Calculated properties

[DFT-r2SCAN] Y3InN4 in Pm-3m, No. 221: unit-cell volume (Z = 1) = 114.1 Å³
[optB88-vdW] hcp Sc in P63/mmc: unit-cell volume (2 atoms) = 47.84 Å³